{"compound": "monoclinic HfTl2Se3", "space_group": "P2_1/m", "method": "r2SCAN+rVV10", "magnetic moment [μB/atom]": 0.00}
{"compound": "trigonal GaIn2PSb2", "space_group": "P3m1", "method": "LDA", "volume [Å³/atom]": 28.7}
{"compound": "triclinic In2ZnSeS3", "space_group": "P1", "method": "r2SCAN+rVV10", "elastic constant (C11) [GPa]": 55.2, "elastic constant (C12) [GPa]": 36.1, "elastic constant (C13) [GPa]": 31.9, "elastic constant (C22) [GPa]": 56.2, "elastic constant (C23) [GPa]": 32.0, "elastic constant (C33) [GPa]": 58.9}
{"compound": "trigonal CsAlSe2O8", "space_group": "P-3", "method": "r²SCAN", "mean Bader charge (Cs) [e]": 0.92, "mean Bader charge (Al) [e]": 2.62, "mean Bader charge (Se) [e]": 3.05, "mean Bader charge (O) [e]": -1.20}
{"compound": "monoclinic SrLiAsS3", "space_group": "P2_1/c", "method": "r²SCAN", "field gradient Vzz (Li) [×10²¹ V/m²]": -0.114, "field gradient's asymmetry (Li)": 0.48, "quadrupole coupling size (Li) [MHz]": 0.110, "highest NQR line (Li) [MHz]": 0.057, "field gradient Vzz (Sr) [×10²¹ V/m²]": -4.01, "field gradient's asymmetry (Sr)": 0.67}
{"compound": "monoclinic HgSnPbSe3", "space_group": "P2_1/m", "method": "PBE0", "theoretical smallest direct gap [eV]": 1.651}
{"compound": "HfZr3W8", "space_group": "R3m", "method": "r²SCAN", "electrons per atom (filled shells, Hf 5d)": 2.9, "band centre from the Fermi level (filled shells, Hf 5d) [eV]": -1.76, "electrons per atom (filled shells, Zr 4d)": 3.0, "band centre from the Fermi level (filled shells, Zr 4d) [eV]": -1.71, "electrons per atom (filled shells, W 5d)": 5.0, "band centre from the Fermi level (filled shells, W 5d) [eV]": -2.33}
{"compound": "trigonal Ni2SrO6", "space_group": "P-31m", "system": "on the lattice of SrPt2O6", "method": "r²SCAN", "magnetic moment [μB/atom]": 0.22}
{"compound": "tetragonal Cu3Ba2O4Cl2", "space_group": "I4/mmm", "method": "LDA", "formation energy [eV/atom]": -1.76}
{"compound": "tetragonal GaPtNiTi", "space_group": "I-4m2", "method": "r²SCAN", "log moment slope with log volume": 0.36, "hydrostatic bulk modulus [GPa]": 192}
{"compound": "cubic AgNi4Se8", "space_group": "F-43m", "method": "HSE", "density of states within about 0.4 eV of the Fermi level [states/eV per atom]": 0.412}
{"compound": "yavapaiite-type BaZrP2O8", "method": "HSE", "theoretical least direct gap [eV]": 6.22}